| Formula | Space group | Case | Functional | Result | lab value |
|---|---|---|---|---|---|
| C9H9N3O2 | No. 2 | - | r2SCAN+rVV10 | average electron effective mass 3.20 m_0 | - |
| Ba2SeO5 | I4mm | - | r2SCAN shifted to the HSE06 gap | long-wavelength refractive index 1.80; optical dielectric constant 3.23; real refractive index (589 nm) 1.82; optical birefringence (λ → ∞) 0.061; double refraction for 589 nm light 0.068; Abbe coefficient 44 | - |
| hexagonal Gd2O2S | - | (11-20) face, 7.6 Å slab | HSE03 | surface electron affinity 1.67 eV | - |
| KGa(SeO4)2 | C2/m | - | r2SCAN | electron effective mass along [010] 0.40 m_0; conduction-band effective mass along a 0.65 m_0; effective mass of electrons along the ab-plane normal 0.84 m_0 | - |
| CaV2O4 | No. 20 | - | r2SCAN+U | computed VBM–CBM gap 1.40 eV | CaV2O4 (Pnma): optical gap 0.07 eV (onset of optical conductivity, optical conductivity from reflectivity) |
| bertrandite Be4Si2O7(OH)2 | - | - | r2SCAN | maximum Pockels coefficient r_max 0.98 pm/V; (n³r)_max 4.14 pm/V; largest n³r divided by the dielectric constant along the field 0.77 pm/V | - |
| InGaBP3 | No. 44 | - | PBEsol | mean atomic volume 18.4 A^3/atom | - |
| MnAuSn2 | No. 164 | - | r2SCAN | elastic shear modulus 32.0 GPa; E 83.5 GPa; transverse contraction ratio 0.31; density ρ 9.26 g/cm³; B 70.9 GPa; A^U 0.59 | - |
| ZnBe3Te4 | No. 121 | - | r2SCAN | density ρ 5.21 g/cm³; E_compound − E_competing phases 10 meV per atom; cohesive energy 3.22 eV per atom | - |
| ZrW2 | Fd-3m | - | PBEsol + spin-orbit coupling | temperature coefficient of resistance (TCR) at 300 K 0.36 % per K; volume resistivity at 77 K 1.8 μΩ·cm; ρ_wire (8 nm, 300 K, best of three axes) 30 μΩ·cm; current-weighted electron mean free path at 300 K 13 nm; Drude scattering time τ at 300 K 19 fs; Wiedemann–Franz estimate of κe at T = 300 K 61 W m⁻¹ K⁻¹ | - |
| YRu2SiC | No. 63 | (110) face | r2SCAN | work function φ 3.22 eV | - |
| Ba2Mg2Sb2O | No. 194 | - | HSE06 | computed VBM–CBM gap 1.41 eV | - |